Crystal & Symmetry & Functional & Result \\
\hline
PbCl2-type barium chlorobromide (BaBrCl) & Pnma, no. 62 & r2SCAN+rVV10 & isochoric heat capacity (50 K) 38.7 J/(mol K); isochoric heat capacity (100 K) 61.5 J/(mol K); isochoric heat capacity (200 K) 71.1 J/(mol K); isochoric heat capacity (298 K) 73.2 J/(mol K); isochoric heat capacity (600 K) 74.4 J/(mol K); isochoric heat capacity (1000 K) 74.7 J/(mol K) \\
Ni$_{2}$CrSe$_{4}$ & P$\bar{4}$2m, no. 111 & PBEsol+DMFT & electronic heat capacity coefficient γ 29.008 mJ/(mol K²) \\
Au$_{3}$In & P6$_{3}$/mmc, no. 194 & DFT (r2SCAN) & energy above hull 9 meV/atom; cohesive energy 3.30 eV/atom; states at Fermi level 0.33 per eV per atom; unenhanced Sommerfeld coefficient 3.08 mJ/(mol K²); density 15.87 g/cm³; formation energy with spin-orbit coupling -0.130 eV/atom \\
GaMoF$_{6}$ & R$\bar{3}$, no. 148 & r2SCAN+U & vibrational entropy (50 K) 11.2 J/(mol K); vibrational entropy (100 K) 44.0 J/(mol K); vibrational entropy (200 K) 116.8 J/(mol K); vibrational entropy (298 K) 176.8 J/(mol K); vibrational entropy (600 K) 301.6 J/(mol K); vibrational entropy (1000 K) 400.0 J/(mol K) \\